Computed values

rhombohedral lutetium yttrium aluminum oxide LuYAl2O6 (space group R32, rhombohedral) by SevenNet-l3i5 (machine-learned potential) -> conventional cell volume (hexagonal axes) 306.9 Å³, number of atoms in the cell 30
TaNb2CN2 (space group Cm) by PBE -> volume of the conventional unit cell (12 atoms) 133.5 Å³
beta-Al2TiO5 (space group Cmcm) by HSE06 -> volume of the conventional unit cell (Z = 4) 323.2 Å³
hexagonal lithium thallium indium carbide LiTlIn2C2 (space group P-6m2, hexagonal) by PBEsol -> cell volume V (6 atoms) 105.5 Å³
rhombohedral GaTl4Si3Te9 (space group R-3m, rhombohedral) by r2SCAN+rVV10 -> unit cell volume (hexagonal axes) 3613 Å³, number of formula units Z 6
monoclinic Ca-La-Cu compound CaLaCu4 (space group C2/m, monoclinic) by r2SCAN -> unit cell volume 457.7 Å³, number of atoms in the cell 24
monoclinic TaRbOI2Br2 (space group C2, monoclinic) by rVV10 -> unit cell volume (Z = 2) 433.6 Å³
monoclinic C14H12CdN4O5S2 (space group C2/c, monoclinic) by r2SCAN+rVV10 -> volume of the unit cell 1712 Å³, number of atoms in the cell 152
CrAl2 (space group Cmcm) by r2SCAN -> volume of the conventional unit cell 169.4 Å³, number of formula units Z 4
tetragonal Sr-Au-Sn compound SrAu2Sn2 (space group P4/nmm, tetragonal) by r2SCAN -> cell volume 251.4 Å³, number of atoms in the cell 10
orthorhombic Li-Ag-Cu compound Li5AgCu (space group Imm2, orthorhombic) by HSE12 -> unit cell volume (Z = 2) 229.5 Å³
monoclinic cadmium manganese chloride CdMn2Cl6 (space group C2/m, monoclinic) by r2SCAN+U+rVV10 -> unit cell volume (Z = 2) 423.2 Å³
monoclinic Ni-Ga-Al compound Ni3GaAl (space group C2/m, monoclinic) by r2SCAN -> unit-cell volume 230.0 Å³, number of formula units Z 4
rhombohedral scandium zinc germanide ScZn2Ge3 (space group R-3m, rhombohedral) by r2SCAN -> unit cell volume (hexagonal axes) 711.0 Å³, number of atoms in the cell 36
tetragonal Zn2GeAs2I2 (space group P-4m2, tetragonal) by r2SCAN+rVV10 -> conventional cell volume 194.9 Å³, number of formula units Z 1
tetragonal scandium indium selenide Sc8InSe4 (space group I4/m, tetragonal) by r2SCAN -> unit cell volume (26 atoms) 588.9 Å³
Ga4AlN2Sb3 (space group R3m) by LDA -> volume of the unit cell (hexagonal axes) 619.6 Å³, number of formula units Z 3, volume per atom 20.65 Å³
cubic protactinium(IV) oxide (space group Fm-3m, cubic) by r2SCAN+D4 -> conventional cell volume 159.8 Å³, number of formula units Z 4
Cs3TlCa2Cl9 (space group P-3m1) by r2SCAN+rVV10 -> unit cell volume 476.8 Å³, number of formula units Z 1, volume per atom 31.79 Å³
chalcopyrite silver thioaluminate by r2SCAN -> unit cell volume (Z = 4) 339.7 Å³, volume per atom 21.23 Å³
U2TiC2 (space group C2/m) by r2SCAN -> unit cell volume 272.0 Å³, number of atoms in the cell 20
hexagonal Ir-Pd compound IrPd3 (space group P-6m2, hexagonal) by LDA -> cell volume 112.4 Å³, number of formula units Z 2
Cu2MgHfO4 (space group P2/m) by r2SCAN -> unit cell volume (8 atoms) 99.76 Å³, volume per atom 12.47 Å³
zinc-blende magnesium monosulfide by LDA -> cell volume V 175.0 Å³, number of atoms in the cell 8
hexagonal radium rhodium oxide RaRhO3 (space group P63/mmc, hexagonal) by r2SCAN -> unit cell volume 150.5 Å³, number of atoms in the cell 10
HfVNb2N4 (space group P-6m2) by PET-MAD-S 1.6 (machine-learned potential) -> conventional cell volume 82.89 Å³, number of formula units Z 1, volume per atom 10.36 Å³
tetragonal scandium gallium aluminum nitride Sc3GaAlN5 (space group I4mm, tetragonal) by SCAN -> volume of the conventional unit cell 210.6 Å³, number of formula units Z 2
trigonal lead scandium hafnium nitride Pb6Sc7Hf8N12 (space group P-31m, trigonal) by r2SCAN -> volume of the unit cell 524.4 Å³, number of formula units Z 1
orthorhombic B3ON2F (space group P212121, orthorhombic) by r2SCAN+rVV10 -> volume of the conventional unit cell 286.7 Å³, number of formula units Z 4
BaYAuSe3 (space group Pnma) by r2SCAN+rVV10 -> unit cell volume 647.8 Å³, number of formula units Z 4, volume per atom 26.99 Å³
trigonal In3P2Sb (space group P3m1, trigonal) by PET-OMAD-S (machine-learned potential) -> cell volume V (Z = 1) 169.3 Å³
RaSc2O4 (space group P21) by HSE06 -> unit cell volume (28 atoms) 532.0 Å³